DFT results

Q: What does r²SCAN give for the (001) surface of Ge30Sb7 [P2/m] (remark: on (001), next to Ge)?
A: The r²SCAN barrier height E_b for dissociative chemisorption of gaseous H2O is 0.30 eV, the energy barrier for H2O dissociation from the molecularly adsorbed state (r²SCAN) is 0.65 eV, the DFT-r2SCAN transition-state energy for bond cleavage in H2O is 0.3 eV and the r2SCAN energy of H2O fragments coadsorbed on neighboring sites is -1.11 eV.